Computed values

| Formula | Space group | Theory | Result |
|---|---|---|---|
| Sr2Au2Ge3 | Cmcm | DFT (r2SCAN) | unscreened plasma energy of free electrons 3.46 eV; least unscreened plasma energy over polarisations 2.69 eV; lowest plasmon 12.89 eV; sunlight absorbed by an opaque piece 50 %; daylight through a 10 nm film 24 %; width of hyperbolic range 0.00 eV |
| Ag8P | I4/mmm | DFT (r2SCAN) | unscreened plasma energy of free electrons 4.88 eV; least unscreened plasma energy over polarisations 4.76 eV; plasmonic quality −ε1/ε2 at 633 nm 1.0; sunlight absorbed by an opaque piece 29 %; daylight through a 10 nm film 33 %; width of hyperbolic range 0.00 eV |
| NiRhZn4 | C2/m | DFT (r2SCAN) | unscreened plasma energy of free electrons 6.19 eV; least unscreened plasma energy over polarisations 4.56 eV; lowest plasmon 14.56 eV; plasmonic quality −ε1/ε2 at 633 nm 0.38; sunlight absorbed by an opaque piece 36 %; daylight through a 10 nm film 32 % |
| Y2CdGe2 | P4/mbm | DFT (r2SCAN) | unscreened plasma energy of free electrons 2.93 eV; least unscreened plasma energy over polarisations 2.70 eV; lowest plasmon 14.57 eV; sunlight absorbed by an opaque piece 51 %; daylight through a 10 nm film 21 %; width of hyperbolic range 0.00 eV |